formula; space group; theory; result
monoclinic Pt8La3Ge3; #12; r²SCAN; "unscreened free-electron (Drude) plasma energy 3.16 eV; lowest principal unscreened plasma frequency 2.61 eV; lowest plasmon energy ħω_pl 13.06 eV; −ε′/ε″ (633 nm) 0.01; solar absorptance of an opaque sample 44 %; visible light transmission (VLT) through a 10 nm film 28 %"
MgRu6Si5; Immm; r²SCAN; "unscreened free-electron (Drude) plasma energy 5.58 eV; lowest principal unscreened plasma frequency 5.08 eV; lowest plasmon energy ħω_pl 1.48 eV; width of the transparency window above the plasmon 0.00 eV; solar absorptance of an opaque sample 49 %; visible light transmission (VLT) through a 10 nm film 38 %"
hexagonal Bi3AgZr5; #193; r²SCAN; "unscreened free-electron (Drude) plasma energy 2.68 eV; lowest principal unscreened plasma frequency 2.05 eV; lowest plasmon energy ħω_pl 16.26 eV; solar absorptance of an opaque sample 47 %; visible light transmission (VLT) through a 10 nm film 27 %; hyperbolic window width 0.00 eV"
Sc3Pt2Au; P4/mmm; r²SCAN; "unscreened free-electron (Drude) plasma energy 6.35 eV; lowest principal unscreened plasma frequency 5.32 eV; lowest plasmon energy ħω_pl 11.85 eV; −ε′/ε″ (633 nm) 0.97; solar absorptance of an opaque sample 36 %; visible light transmission (VLT) through a 10 nm film 60 %"
Nb4ZnC2S; P-6m2; r²SCAN; "unscreened free-electron (Drude) plasma energy 4.00 eV; lowest principal unscreened plasma frequency 3.63 eV; lowest plasmon energy ħω_pl 21.35 eV; −ε′/ε″ (633 nm) 0.24; solar absorptance of an opaque sample 41 %; visible light transmission (VLT) through a 10 nm film 28 %"
La2PdGa10; I4/mmm; r²SCAN; "unscreened free-electron (Drude) plasma energy 3.45 eV; lowest principal unscreened plasma frequency 2.30 eV; lowest plasmon energy ħω_pl 13.69 eV; −ε′/ε″ (633 nm) 0.16; solar absorptance of an opaque sample 36 %; visible light transmission (VLT) through a 10 nm film 16 %"
orthorhombic Al4Y3; #71; r²SCAN; "unscreened free-electron (Drude) plasma energy 3.79 eV; lowest principal unscreened plasma frequency 2.63 eV; lowest plasmon energy ħω_pl 13.98 eV; −ε′/ε″ (633 nm) 0.03; solar absorptance of an opaque sample 46 %; visible light transmission (VLT) through a 10 nm film 30 %"
Ba4PdAg3; Pmm2; r²SCAN; "unscreened free-electron (Drude) plasma energy 3.22 eV; lowest principal unscreened plasma frequency 2.28 eV; lowest plasmon energy ħω_pl 7.68 eV; −ε′/ε″ (633 nm) 0.22; solar absorptance of an opaque sample 48 %; visible light transmission (VLT) through a 10 nm film 44 %"